Computed values

When orthophosphoric acid (H₃PO₄) [P2₁/c, no. 14] is calculated with r²SCAN+rVV10, the electron mass parallel to the b-axis is 0.51 m_0, the conduction-band effective mass 19° off the bc-plane normal is 0.53 m_0 and the me* at 19° from c is 0.55 m_0.